We ran r2SCAN meta-GGA on hexagonal Yb2Fe12P7 (ytterbium iron phosphide) (P-6) and found that its Yb 5d electron count per atom (filled states) is 2.5, its Yb 4f electron count per atom (filled states) is 13.6, its EF-referenced center of mass of the occupied Yb 4f partial DOS is -0.51 eV, its Fe 3d electron count per atom (filled states) is 6.8, its EF-referenced center of mass of the occupied Fe 3d partial DOS is -2.99 eV and its P 3p electron count per atom (filled states) is 3.9.
We ran r2SCAN+U on monoclinic TlPuSn2I8 (thallium plutonium tin iodide) (P2/m) and found that its Tl 6s electron count per atom (filled states) is 2.0, its Tl 6s-band center vs. VBM (occupied states) is -4.17 eV, its Tl 6p electron count per atom (filled states) is 1.0, its Pu 6d electron count per atom (filled states) is 2.0, its Pu 5f electron count per atom (filled states) is 5.3 and its Pu 5f-band center vs. VBM (occupied states) is -1.40 eV.
When triclinic C12H16AuS8 (P1) is calculated with r2SCAN+rVV10, the Au 5d electron count per atom (filled states) is 9.1, the EF-referenced center of mass of the occupied Au 5d partial DOS is -5.70 eV, the C 2p electron count per atom (filled states) is 3.2, the H 1s electron count per atom (filled states) is 0.6, the EF-referenced center of mass of the occupied H 1s partial DOS is -6.02 eV and the S 3p electron count per atom (filled states) is 4.1.
We ran r2SCAN meta-GGA on hcp Cd (P63/mmc) and found that its Cd 4d electron count per atom (filled states) is 10 and its EF-referenced center of mass of the occupied Cd 4d partial DOS is -9.46 eV.